La2FeRhGe4 [Amm2, No. 38] by DFT (r2SCAN) -> elastic stiffness constant C11 149 GPa, elastic stiffness constant C12 63.3 GPa, elastic stiffness constant C13 75.1 GPa, elastic stiffness constant C22 154 GPa, elastic stiffness constant C23 59.6 GPa, elastic stiffness constant C33 145 GPa